DFT results

Task: estimate the DFT-r2SCAN result for a (0001) film of TaCo2Ni (about 12 Å thick (on the ordered crystal's own axes), with Ru for the outermost Co).
Answer: work function 5.28 eV

Q: What does DFT-r2SCAN give for VRhPdAu (space group P4mm)?
A: The net magnetic moment is 0.00 μB per atom.

Q: What does DFT-r2SCAN give for V5GeB2 (space group I4/mcm)?
A: The field gradient Vzz (Ge) is 3.05 ×10²¹ V/m², the field gradient's asymmetry (Ge) is 0.00, the quadrupole coupling size (Ge) is 14.5 MHz, the highest NQR line (Ge) is 2.41 MHz, the field gradient Vzz (B) is 0.46 ×10²¹ V/m² and the field gradient's asymmetry (B) is 0.08.

Task: estimate the DFT-r2SCAN result for VFe2Ni9 (space group P4/mmm).
Answer: elastic constant (C11) 316 GPa, elastic constant (C12) 174 GPa, elastic constant (C13) 175 GPa, elastic constant (C33) 316 GPa, elastic constant (C44) 149 GPa and elastic constant (C66) 149 GPa

Task: estimate the DFT-r2SCAN result for Ni2Pd4Pt3 (space group C2/m).
Answer: site moments (Ni) 1.18 μB

Task: estimate the r²SCAN+U result for Sr2MnNbO6 (space group C2/c).
Answer: energy above hull 0.0 meV/atom and density 5.55 g/cm³

Q: What does r²SCAN+U give for BaV2O5 (space group Pmmn)?
A: The largest spin moment within a sphere is 0.71 μB, the mean spin splitting in the top 1 eV of filled states is 0.002 eV, the mean spin splitting in the bottom 1 eV of empty states is 0.006 eV and the best other order less best altermagnet is 0.1 meV per magnetic atom.

Task: estimate the r²SCAN with HSE06 band edges result for the P_Ga defect in GaAl2P3 (space group Cc).
Answer: emission width at 300 K (hole capture at charge +1) 0.32 eV

Q: What does r²SCAN with spin–orbit coupling give for hole-type charge carriers in lithium nitrate (space group R-3c)?
A: The Seebeck coefficient at 300 K (doping 1e+18 per cm³) is 853 μV/K, the Seebeck coefficient at 300 K (doping 1e+19 per cm³) is 655 μV/K, the Seebeck coefficient at 300 K (doping 1e+20 per cm³) is 457 μV/K and the Seebeck coefficient at 300 K (doping 1e+21 per cm³) is 258 μV/K.

Task: estimate the DFT-PBEsol result for Ta5TiGa2C2 (space group Amm2).
Answer: lowest optical phonon at the zone centre (negative if imaginary) 95.25 cm⁻¹

Task: estimate the DFT-r2SCAN result for the B2AsP(211) surface (space group I-42d) (remark: may be polar).
Answer: surface energy 1.86 J/m²

Q: What does DFT-HSE06 give for the C_O defect in magnesium orthotellurate (space group R-3) (site (0.03, 0.2, 0.4), multiplicity 18, Wyckoff letter f) (remark: further charges may be stable)?
A: The transition level above valence band (0/-1) is 3.89 eV, the transition level below conduction band (0/-1) is 1.21 eV, the transition level above valence band (-1/-2) is 5.06 eV and the transition level below conduction band (-1/-2) is 0.04 eV.

Q: What does DFT-r2SCAN give for LiLa2PuS5 (space group Cmc21)?
A: The electron mass (along c) is 0.48 m_e, the electron mass (along a) is 0.49 m_e and the electron mass (along b) is 1.4 m_e.

Task: estimate the DFT-r2SCAN result for TaCo3Zn2 (space group Cmmm).
Answer: plasma frequency 3.13 eV, rms Fermi velocity 3.99 ×10⁵ m/s, resistivity times mean free path 20.8 ×10⁻¹⁶ Ω m², lowest plasma frequency 1.65 eV, highest plasma frequency 3.95 eV and resistivity times mean free path along best axis 13.3 ×10⁻¹⁶ Ω m²

Q: What does DFT-r2SCAN give for Ga2AsSb (space group P-4m2) (+0.75% biaxial strain in the (001) plane)?
A: The calculated smallest direct gap is 0.367 eV.
As measured, unstrained GaAs0.5Sb0.5 (alloy, F-43m) has a band gap of 0.81 eV.

Task: estimate the DFT-r2SCAN result for silicon clathrate V.
Answer: mean Bader basin volume (Si) 22.0 Å³

Q: What does r²SCAN+rVV10 give for K2GeAs2 (space group Ibam)?
A: The gap slope with pressure is -2.9 meV/GPa, the calculated gap slope with log volume is 0.07 eV, the calculated least direct gap slope with log volume is 0.38 eV and the hydrostatic bulk modulus is 24.1 GPa.

Q: What does DFT-PBEsol give for the (331) surface of CaNbPd6 (space group Fm-3m)?
A: The surface energy is 1.87 J/m².

Q: What does DFT-r2SCAN give for Mg3CuGa2 (space group Ibam)?
A: The nearest neighbours (Cu–Ga) is 2.55 Å, the nearest neighbours (Mg–Cu) is 2.72 Å and the nearest neighbours (Mg–Ga) is 2.78 Å.

Task: estimate the r²SCAN+rVV10 result for Ba2YScS5 (space group Cmc21).
Answer: rms displacement along one axis at 298 K (Ba) 0.098 Å, rms displacement along one axis at 298 K (Y) 0.087 Å, rms displacement along one axis at 298 K (Sc) 0.098 Å and rms displacement along one axis at 298 K (S) 0.097 Å

Q: What does r²SCAN+rVV10 give for Pm-3m TbHg(100) grown on P63/mcm Hf5Si3(10-10)?
A: The work of separation is 2.82 J/m², the shortest distance across is 2.88 Å and the contact potential is -0.50 eV.

Q: What does HSE06 with spin–orbit coupling give for holes in Ga3AsTe2Se (space group Cm)?
A: The highest power factor over relaxation time (with a coefficient of at least 100 microvolt per K, 300 K) is 4.5 ×10¹⁰ W/(m K² s).

Task: estimate the DFT-r2SCAN result for Ti4ZnInC2 (space group P-6m2).
Answer: formation energy -0.70 eV per atom

Q: What does DFT-r2SCAN give for Nd3Mn4Sn4 (space group Immm) (remark: metallic, and in good metals electrons carry most of the heat)?
A: The bulk over shear modulus is 1.53, the longitudinal sound speed is 4.28 km/s, the transverse sound speed is 2.53 km/s, the mean sound speed is 2.80 km/s, the Debye temperature is 290 K and the minimum lattice thermal conductivity is 0.63 W/(m K).